{"compound": "monoclinic SrAs2", "space_group": "P21/c", "system": "temperature: 300", "method": "PET-OMAD, anharmonic (SCPH), on a structure that the potential relaxed and DFT didn't", "lowest static frequency in the superlattice at 300 K by SCPH in a learned potential [cm⁻¹]": -21, "static frequency of the softest mode that doubles the cell at 300 K by SCPH in a learned potential [cm⁻¹]": -10, "static frequency of the lowest optical mode at Γ, if it's polar, at 300 K by SCPH in a learned potential [cm⁻¹]": -21, "anharmonicity σ, with zero-point motion, at 300 K by SCPH in a learned potential": 0.37, "anharmonicity σ, without zero-point motion, at 300 K by SCPH in a learned potential": 0.37}